Calculated properties

r²SCAN+rVV10 gives rhombohedral AuBi2Te (gold bismuth telluride) (space group No. 166) a mean Bader charge (Au) of -0.73 e, a mean Bader charge (Bi) of 0.59 e and a mean Bader charge (Te) of -0.44 e.
DFT (r2SCAN) gives Ti6CrRh5 (space group Cmmm) an energy of formation of -0.70 eV/atom.
DFT (r2SCAN) predicts that rhombohedral YAl3O6 (yttrium aluminum oxide) (space group No. 148) has a density of 4.212 g/cm³, a mean distance to the nearest neighbour of 1.904 Å, a lattice constant a of 5.148 Å, a lattice constant c of 13.70 Å and a mean distance from Al to its 6 nearest neighbours of 1.948 Å.
DFT (r2SCAN) predicts that monoclinic AuSiAs (space group No. 5) (calculated at 600 K) has a median speed (heat carriers along the worst direction) of 1.4 km/s and a median lifetime (heat carriers along the worst direction) of 71 ps.
hybrid DFT (HSE06) predicts that a complex of a substitutional Be impurity at the Ga site and a substitutional Be impurity at the Ga site (Be_Ga–Be_Ga) in β-gallium oxide (remark: the host may rearrange around Be_Ga–Be_Ga(+1)) has a net spin moment (charge +1) of 1 μB.
r²SCAN + SOC gives CsMgAlF6 (space group Imma) a r2SCAN gap with the coupling of 8.06 eV.
hybrid DFT (HSE06) predicts that monoclinic Sc6SiTe5 (space group No. 12) has a sizes of the largest moments within atomic spheres (Sc) of 0.18 μB.
hybrid DFT (HSE06) predicts that a substitutional O impurity at the Sb site (O_Sb) in monoclinic KSb (potassium antimonide) (space group No. 14) (reduced coordinates (0.32, 0.6, 0.29), position 4e) has a transition level above valence band (+1/0) of 0.49 eV, a transition level below conduction band (+1/0) of 0.74 eV, a transition level above valence band (0/-1) of 0.62 eV and a transition level below conduction band (0/-1) of 0.61 eV.
DFT (r2SCAN) gives CuScS2 (space group Pnma) an electron density of states mass of 2.2 m_e, an effective density of conduction states at 300 K of 8.3e+19 per cm³, a distance to the next conduction band of 0.00 eV, a hole mass of 0.92 m_e, a hole density of states mass of 0.95 m_e and an effective density of valence states at 300 K of 2.3e+19 per cm³.
DFT (r2SCAN) predicts that tetragonal FeCo2NiN (iron cobalt nickel nitride) (space group No. 123) has a net moment of 1.34 μB/atom.
DFT (PBEsol) predicts that the (11-20) facet of rhombohedral In2Ga2STe3 (space group No. 160) (10.4 Å slab) has a surface energy of 0.31 J/m2.
DFT (r2SCAN) predicts that monoclinic MnAu3In intermetallic (space group No. 11) has a states at the Fermi level of 0.26 per eV per atom.
DFT (r2SCAN) predicts that tetragonal Sc4Mg5 intermetallic (space group No. 139) has an energy of formation of -0.03 eV/atom.
HSE06 + SOC gives holes in Mg2TiO4 (space group P4122) a Seebeck coefficient at 300 K (doping 1e+18 per cm³) of 768 μV/K, a Seebeck coefficient at 300 K (doping 1e+19 per cm³) of 570 μV/K, a Seebeck coefficient at 300 K (doping 1e+20 per cm³) of 372 μV/K and a Seebeck coefficient at 300 K (doping 1e+21 per cm³) of 178 μV/K.
DFT (r2SCAN) gives In3PAsSb (space group Pm) (-3.6% uniaxial strain along [100], other dimensions held) a median energy of the optical transitions of 3.739 eV, an energy relative to the unstrained cell of 11.61 meV/atom and a uniaxial stress, positive in tension of -3.570 GPa.
DFT (r2SCAN) predicts that tetragonal Ni3CuZn4 intermetallic (space group No. 139) has a states at the Fermi level of 0.29 per eV per atom.